First-principles data

Calculations on a thin (001)-oriented layer of WMoIrAg (thickness: approx. 10 Å, indexing: ordered cell, substitution: Nb for outermost Mo) with HISS+SOC yield a density of states N(E) averaged over approximately E<sub>F</sub> ± 0.2 eV of 0.439 states/eV per atom.